DFT results

r2SCAN+rVV10 gives KCeSiS4 (space group P2_1) an effective mass of holes in the b direction of 24 m_0.
r2SCAN+rVV10 predicts that Sr2GeBr6 (space group P2_1/c) has a hole effective mass at 5° from [10−1] of 1.8 m_0, a m* of holes at 25° from the normal to (100) of 4.2 m_0 and an effective mass of holes in the b direction of 5.0 m_0.
r²SCAN predicts that Na2CrVSe4 (space group P2/m) has an effective mass of holes in the b direction of 1.6 m_0, a hole eff. mass (6° from a) of 1.7 m_0 and a hole effective mass at 6 degrees from the direction perpendicular to the ab plane of 3.5 m_0.
r2SCAN+rVV10 predicts that C8H14I2N2 (space group Cmce) has a m_h* along a of 0.60 m_0 and a c-axis hole mass m_h,c of 4.0 m_0.
r2SCAN+rVV10 predicts that Zn2SnSe4 (space group P-42m) has a hole effective mass in the ab plane of 0.84 m_0 and a c-axis hole mass m_h,c of 0.45 m_0.
r²SCAN gives Na4RuH6 (space group R-3c) a hole effective mass in the ab plane of 16 m_0 and a c-axis hole mass m_h,c of 12 m_0.
r²SCAN gives Na4Y3AsS8 (space group R-3m) a hole effective mass in the ab plane of 0.85 m_0 and a c-axis hole mass m_h,c of 3.4 m_0.
r²SCAN gives KErO2 (space group R-3m) a hole effective mass in the ab plane of 1.4 m_0 and a c-axis hole mass m_h,c of 7.3 m_0.
r2SCAN+U gives Ac2FeSnO6 (space group P2_1/c) an effective mass of holes in the b direction of 4.2 m_0 and a m_h* along a of 8.4 m_0.
r2SCAN+rVV10 predicts that BaUP2S8 (space group P42/mbc) has a c-axis hole mass m_h,c of 4.7 m_0.
r²SCAN gives K3BiCd2O6 (space group C2/m) a hole eff. mass (6° from a) of 2.2 m_0, an effective mass of holes in the b direction of 4.7 m_0 and a hole effective mass at 6 degrees from the direction perpendicular to the ab plane of 7.8 m_0.
r²SCAN predicts that Rb2CeCuF8 (space group P-1) has a hole eff. mass (15° from a) of 11 m_0, a hole effective mass at 15° from [1−1−1] of 34 m_0 and a hole effective mass at 8° from [11−1] of 42 m_0.
r2SCAN+U predicts that MgMn5Cr(PO4)6 (space group P1) has a hole effective mass at 8 degrees from the direction perpendicular to the ab plane of 3.2 m_0, a hole effective mass at 6° from [110] of 5.6 m_0 and a hole effective mass at 4° from [1−10] of 17 m_0.
r2SCAN+rVV10 gives K2Zr7Cl18 (space group P-1) a m_h* (17° from c) of 44 m_0.
r2SCAN+rVV10 predicts that C10H10CoI (space group Cmcm) has a c-axis hole mass m_h,c of 4.6 m_0, an effective mass of holes in the b direction of 7.0 m_0 and a m_h* along a of 9.4 m_0.
r2SCAN+U predicts that Ca2CoF7 (space group Pnma) has a c-axis hole mass m_h,c of 18 m_0 and an effective mass of holes in the b direction of 23 m_0.
r2SCAN+rVV10 gives Cs2RbAs2Cl9 (space group P-3m1) a hole effective mass in the ab plane of 2.2 m_0 and a c-axis hole mass m_h,c of 0.64 m_0.
r2SCAN+U gives YFe2O4 (space group P-1) a m* of holes at 14° from the normal to (100) of 12 m_0.
r2SCAN+U gives Ac3WO7 (space group Cmcm) a c-axis hole mass m_h,c of 1.8 m_0, an effective mass of holes in the b direction of 6.3 m_0 and a m_h* along a of 18 m_0.
r²SCAN gives SrCuAlS3 (space group P2_1/m) an effective mass of holes in the b direction of 0.42 m_0, a m* of holes at 6° from the normal to (100) of 6.3 m_0 and a m_h* (6° from c) of 24 m_0.
r2SCAN+U gives MgNi(TeO3)2 (space group C2/c) a m* of holes at 10° from the normal to (100) of 2.0 m_0, an effective mass of holes in the b direction of 2.4 m_0 and a m_h* (10° from c) of 5.5 m_0.
r2SCAN+U gives GdBiCr2O8 (space group Imm2) a m_h* along a of 3.0 m_0, an effective mass of holes in the b direction of 3.3 m_0 and a c-axis hole mass m_h,c of 4.5 m_0.
r²SCAN gives Na2LiMgH5 (space group Cmc2_1) a m_h* along a of 1.1 m_0, a c-axis hole mass m_h,c of 1.3 m_0 and an effective mass of holes in the b direction of 5.5 m_0.
r2SCAN+U+rVV10 predicts that Pb3MnCl8 (space group C222) has a c-axis hole mass m_h,c of 0.32 m_0, a m_h* along a of 0.33 m_0 and an effective mass of holes in the b direction of 25 m_0.
r²SCAN predicts that Ca4BiO(PO4)3 (space group P2_1/m) has an effective mass of holes in the b direction of 1.4 m_0, a hole effective mass at 3° from [101] of 1.7 m_0 and a hole effective mass at 4° from [10−1] of 23 m_0.
r2SCAN+rVV10 predicts that NaGeSe2 (space group P2/m) has an effective mass of holes in the b direction of 0.27 m_0 and a m_h* along a of 3.1 m_0.
r2SCAN+rVV10 gives C16H10N4O5 (space group C2/c) a hole effective mass at 2° from [101] of 1.9 m_0, an effective mass of holes in the b direction of 5.2 m_0 and a m_h* along [10−1] of 6.8 m_0.
r2SCAN+rVV10 predicts that Sr5Se7 (space group P-1) has a hole effective mass at 12° from [1−11] of 1.3 m_0, a hole eff. mass (16° from a) of 1.6 m_0 and a hole effective mass at 18° from [1−1−1] of 2.7 m_0.
r2SCAN+rVV10 gives Nb2SiTe4 (space group P-1) a m_h* (3° from c) of 0.56 m_0, a m* of holes at 10° from the normal to (100) of 1.1 m_0 and an effective mass of holes at 15° to the b-axis of 1.5 m_0.
r2SCAN+rVV10 gives Tl2Ac2PaS6 (space group C2/m) an effective mass of holes in the b direction of 32 m_0 and a hole eff. mass (6° from a) of 32 m_0.
r2SCAN+U gives CaWBO5 (space group C2/c) a m_h* (10° from c) of 1.5 m_0, a m* of holes at 10° from the normal to (100) of 4.1 m_0 and an effective mass of holes in the b direction of 36 m_0.
r2SCAN+rVV10 gives BaCaFeSe3 (space group Cmcm) an effective mass of holes in the b direction of 2.0 m_0, a m_h* along a of 4.9 m_0 and a c-axis hole mass m_h,c of 14 m_0.